Simulation summary

HSE06+BSE run on Sr₂LaTaO₆ [C2/m], -2% biaxial strain in the (001) plane (remark: doubtful) finished: binding energy of the lowest direct exciton = 0.646 eV, refractive index at 589 nm with excitons = 2.141
r2SCAN meta-GGA run on LaCu₄Zn₂ [I4/mmm] finished: electrons per atom (filled shells, Zn 3d) = 10, band centre from the Fermi level (filled shells, Zn 3d) = -7.42 eV
HSE06 hybrid DFT run on ordered Hg₀.₂₅Zn₀.₇₅S₀.₇₅Te₀.₂₅ [P3m1] finished: calculated smallest direct gap = 0.722 eV, hole mass (harmonic mean over directions) = 0.300 m_e
r2SCAN+rVV10 with HSE06 band edges run on Bi(0001)–1L α-In₂Se₃ (octahedral In down) interface (remark: this method failed a lab check: a barrier's change between two contacts, against spectra) finished: electron barrier = -0.421 eV, hole barrier = 1.959 eV
r2SCAN meta-GGA run on Ti₄CuZnC₂ [P6̄m2] finished: colour CIELAB (L*) = 70, colour CIELAB (a*) = 1, colour CIELAB (b*) = -4, colour CIELAB (C*) = 4
PET-OMat-S (machine-learned potential) run on spinel CdV₂O₄ (remark: not the ground state) finished: lowest optical phonon at the zone centre (negative if imaginary) = 127.9 cm⁻¹
r2SCAN+U run on CuMnFeO₄ [P4₁22] finished: magnetic moment = 0.29 μB per atom
r2SCAN meta-GGA run on W₈Mo [I4/mmm] finished: absorption of a small sphere in water (400 to 700 nm) = 10 μm²/μm³, absorption of a small sphere in water (700 to 1350 nm) = 5.5 μm²/μm³